DFT results

compound; space group; functional; result
rhombohedral Ca2O6SnTi; R3; r2SCANh; "volume of the conventional unit cell (hexagonal axes) 379.8 Å³; number of atoms in the cell 30"
tetragonal In2O5SeSr3; P4/mmm; LDA; cell volume V (Z = 1) 184.7 Å³